Computed values

Within DFT (PBEsol), Fe7Co in P4/mmm is found to have a ħω_p (majority spin) of 4.0 eV, a majority-spin electronic density of states N_↑(EF) of 0.71 per eV per atom, a majority-spin electron–phonon coupling constant λ of 0.25, a λtr (majority spin) of 0.27, a plasma frequency of the minority-spin carriers of 3.3 eV and a minority-spin density of states at the Fermi level of 0.28 per eV per atom.
YPt2B2C (yttrium platinum borocarbide) in I4/mmm was studied in PBEsol + spin-orbit coupling, where its Drude plasma frequency in the a direction equals 4.8 eV and its plasma energy along the c axis equals 4.7 eV.